## TmCuS2 (Pnma, #62)
r²SCAN results
bulk over shear modulus: 2.24
longitudinal sound speed: 4.59 km/s
transverse sound speed: 2.43 km/s
mean sound speed: 2.71 km/s
Debye temperature: 298 K
minimum lattice thermal conductivity: 0.71 W/(m K)

## BaMgSn (P4/nmm, #129)
r²SCAN results
sunlight absorbed by an opaque piece: 55 %
daylight through a 10 nm film: 21 %
width of hyperbolic range: 0.00 eV
mean interband ε2 from 800 to 2500 nm: 5.3

## Hf3ZrFe4 (P4/mmm), +3.38% shear strain between [110] and [001]
GGA-PBEsol results
density of states within about 0.2 eV of the Fermi level: 0.460 states/eV per atom
energy relative to the unstrained cell: 3.237 meV/atom
shear stress: 2.064 GPa

## SiC(110) [F-43m]/CaS(100)
r2SCAN+rVV10 with HSE06 band edges results
valence offset (film less substrate): 0.26 eV
conduction offset (film less substrate): -0.91 eV

## Cu2Au3 (C2/m, #12)
r²SCAN results
states at the Fermi level: 0.28 per eV per atom

## BiScIn2O6 (R3, #146)
r²SCAN results
formation energy: -2.13 eV per atom

## LaYAs2 (P4/mmm, #123)
HSE results
calculated band gap: 0.00 eV

## α-quartz germanium oxide (P3121, #152), Pt interstitial migration, q=+2
r²SCAN results
migration barrier (along [0 0 1]): 1.05 eV
upper bound on the migration barrier (in all three dimensions): 1.80 eV

## TlAgMnSnI6 (R3, #146)
PBEsol+SOC results
largest spin moment on one atom: 4.327 μB
largest orbital moment on one atom, in size: 0.028 μB

## Cs5AuAs2 (R-3m, #166)
GW (G0W0 from HSE06) results
calculated smallest direct gap: 2.132 eV

## Ag3Zn13 (Amm2, #38)
r²SCAN results
states at the Fermi level: 0.30 per eV per atom

## Sr2(AsO4)Br (Pbcm, #57)
r²SCAN results
hole mass (along b): 0.64 m_e
hole mass (along c): 49 m_e

## RhSi4As4 (P1, #1)
r²SCAN results
interband ε2 (0.5 eV): 34
interband ε2 (0.75 eV): 17
interband ε2 (1 eV): 10
interband ε2 (1.25 eV): 7.0
interband ε2 (1.5 eV): 5.1
interband ε2 (2 eV): 3.9

## KLiZnO2 (C2/m, #12), absolute temperature 300 K
r²SCAN results
cubic forces at classical thermal displacements percent of harmonic: 24
four phonon percent of heat carrying phonons scattering: 13
tunnelling percent of conductivity: 7

## Mg2Pt9Au (P4/mmm)
r²SCAN results
remark: metallic, and in good metals electrons carry most of the heat
bulk over shear modulus: 3.08
longitudinal sound speed: 4.15 km/s
transverse sound speed: 1.98 km/s
mean sound speed: 2.22 km/s
Debye temperature: 266 K
minimum lattice thermal conductivity: 0.73 W/(m K)

## Ca3HfRh4 (P4/mmm)
r²SCAN results
bulk modulus: 94 GPa